Calculated properties

PBEsol gives B6As (R-3m) an E_form of -0.17 eV atom⁻¹.
PET-OMat-S (machine-learned potential) gives Zr4Te3Se (C2) an incompressibility of 103 GPa.
r²SCAN gives CaGaInPt (C2/m, No. 12) an E_form of -0.84 eV atom⁻¹.
HSE06 predicts that a N interstitial defect in ferroelectric orthorhombic hafnium(IV) oxide (remark: further charges may be stable) has a transition level ε(-1/-3) measured from the VBM of 3.67 eV and a transition level ε(-1/-3) measured down from the CBM of 2.41 eV.
r²SCAN gives Fe8Nb3Sn (P3m1, No. 156) a n(Sn 5p) per atom summed over filled states of 3.2 and a normalized first moment of the occupied Sn 5p projected density of states about E_F of -4.07 eV.
HSE06 predicts that N on O's site in SrCa(CO3)2 (Pmc21) (site 4c at 0.21 0.49 0.04) (remark: further charges may be stable) has an acceptor ionization energy (0/-1) of 2.86 eV and a transition level ε(0/-1) measured down from the CBM of 3.93 eV.
r²SCAN predicts that BaGeMg2Si (I4mm, No. 107) has an ε_2^inter(0.5 eV) of 9.1, an ε_2^inter(0.75 eV) of 9.8, an ε_2^inter(1 eV) of 8.8, an ε_2^inter(1.25 eV) of 16, an ε_2^inter(1.5 eV) of 15 and an ε_2^inter(2 eV) of 18.
r²SCAN predicts that Ni2IrPd (P4/mmm) has an unscreened free-carrier plasma energy ħω_p of 4.06 eV, a minimum principal-axis bare plasma energy ħω_p,min of 2.03 eV, an energy of the lowest plasmon mode of 23.23 eV, a localised surface plasmon Q factor (−ε_1/ε_2) for 633 nm light of 0.87, a solar-weighted absorptance of an optically thick sample of 22 % and a VLT (10 nm film) of 15 %.
r2SCAN+rVV10 gives Cs6F8TeZr (Fm-3m, No. 225) a net spin moment of 0.00 μB per atom.
r2SCAN+rVV10 predicts that Br7Na3Ru (Cm, No. 8) has a m_e* of 4.20 m_e.
r²SCAN predicts that Ge2IrLa4 (C2/m, No. 12) (remark: metallic, and in good metals electrons carry most of the heat) has a bulk modulus divided by modulus of rigidity of 2.26, a longitudinal speed of sound of 3.55 km s⁻¹, a v_t of 1.87 km s⁻¹, an average acoustic velocity of 2.09 km s⁻¹, a θ_D of 205 K and a minimum lattice thermal conductivity κ_min of 0.44 W/m·K.
r2SCAN+rVV10 predicts that AuRuTe4 (P2/m, No. 10) has an average Bader volume of Au of 23.9 Å^3, an average Bader volume of Ru of 17.8 Å^3 and an average Bader volume of Te of 28.9 Å^3.
r²SCAN gives Ti3ON3 (I-43m) an E_form of -2.08 eV atom⁻¹.
HSE06 gives calcium iridate (Cmcm, No. 63) a calculated direct band gap of 0.72 eV.
r2SCAN+rVV10 gives P2S7 (P21/c, No. 14) a stiffness coefficient c11 of 30.6 GPa, a stiffness coefficient c12 of 6.2 GPa, a stiffness coefficient c13 of 4.6 GPa, a stiffness coefficient c22 of 21.3 GPa, a stiffness coefficient c23 of 2.4 GPa and a stiffness coefficient c33 of 36.6 GPa.
r2SCAN with HSE06 band edges gives a H interstitial defect in ε-silver vanadium oxide (chemical potentials set by the host's decomposition products) a defect formation energy with E_F halfway between the VBM and CBM of -0.27 eV.
r²SCAN predicts that Ba2AuAs (R-3m) has a minimum optical phonon frequency ω_min at the Γ point (imaginary modes negative) of 53.15 cm⁻¹, a κ_l,avg (300 K) of 1.204 W/m·K, a κ_lat ⊥ c at room temperature of 1.304 W/m·K, a lattice thermal conductivity κ_L along c at room temperature of 1.005 W/m·K and a Tr(κ_L)/3 at room temperature with zero isotopic mass variance of 1.205 W/m·K.
r²SCAN predicts that Pr(SO4)Cl (P21/c) has a high-frequency dielectric constant of 3.14, an ε_0 − ε_∞ of 7.34, an index of refraction (n) of 1.77, a birefringence δ of 0.034, a R (below E_g) of 0.077 and an electronic polarizability α_e of 10.6 Å³ per formula unit.
r²SCAN predicts that AgGa2Zn6 (Immm, No. 71) has an ε_2^inter(0.5 eV) of 50, an ε_2^inter(0.75 eV) of 57, an ε_2^inter(1 eV) of 44, an ε_2^inter(1.25 eV) of 37, an ε_2^inter(1.5 eV) of 36 and an ε_2^inter(2 eV) of 40.
HSE06 predicts that W migration by the interstitial mechanism in In2O3 (Ia-3) (bixbyite, charge +6) (remark: r2SCAN's barrier changed by -1.14 eV from the smaller supercell to the larger, so it may not be converged in the cell's size; In r2SCAN a form with the displaced host atom further from the guest, or the host further rearranged, lies up to 1.2 eV below the lowest compact form) has an energy barrier for three-dimensional migration of 1.93 eV.
r²SCAN gives PdRh3Te6 (R3, No. 146) an ε_2^inter(0.5 eV) of 50, an ε_2^inter(0.75 eV) of 41, an ε_2^inter(1 eV) of 29, an ε_2^inter(1.25 eV) of 24, an ε_2^inter(1.5 eV) of 20 and an ε_2^inter(2 eV) of 20.
PBEsol gives As2LaPd2Sr (C2/m, No. 12) a N(E) within ~0.4 eV of E_F of 0.362 states/eV per atom.
r²SCAN predicts that Al6Fe5Mn (Cmmm, No. 65) has a stiffness coefficient c44 of 104 GPa, a stiffness coefficient c55 of 104 GPa and a stiffness coefficient c66 of 163 GPa.
r²SCAN gives Al7La6 (R-3m, No. 166) a net spin moment of 0.04 μB per atom.
PBEsol gives Cl2CsILi2 (P21/m, No. 11) a Θ_D (elastic) of 111.0 K.
r2SCAN+U gives MoO9Sn2Sr3 (C2/m, No. 12) a band gap pressure coefficient of -0.1 meV/GPa, a calculated dE_g/d ln V of 0.02 eV, a calculated direct-gap volume deformation potential a_V of -0.02 eV, a relative change in magnetic moment per unit volumetric strain, (dM/M)/(dV/V) of 0.17 and a bulk modulus of 169 GPa.
r2SCAN+rVV10 predicts that As2Te5 (C2/m, No. 12) (temperature: 300 K) has a 50% quantile of the κ_L-weighted phonon frequency distribution for a 100 nm grain size of 44 cm⁻¹ and a 90% quantile of the κ_L-weighted phonon frequency distribution for a 100 nm grain size of 133 cm⁻¹.
r²SCAN predicts that BaCaMg6 (Amm2, No. 38) has an average Bader volume of Ba of 32.1 Å^3, an average Bader volume of Ca of 18.4 Å^3 and an average Bader volume of Mg of 31.6 Å^3.
r²SCAN predicts that YAu3Ga (Pnma) has a mean net atomic charge of Y from Bader analysis of 1.84 e, a mean net atomic charge of Au from Bader analysis of -0.75 e and a mean net atomic charge of Ga from Bader analysis of 0.42 e.
r²SCAN gives magnesium dititanate (C2/c, No. 15) a m_e* of 2.80 m_e.
PBEsol gives Ba3SrO4 (Pm-3m) a minimum optical phonon frequency ω_min at the Γ point (imaginary modes negative) of -88.27 cm⁻¹, an average electronic part of the relative permittivity of 4.194, a polarization-averaged long-wavelength refractive index of 2.048 and a signed birefringence (n_ε − n_ω) of 0.000.
r2SCAN+U predicts that Ni4O12Sb2Zn3 (C2/c, No. 15) has a net spin moment of 0.00 μB per atom.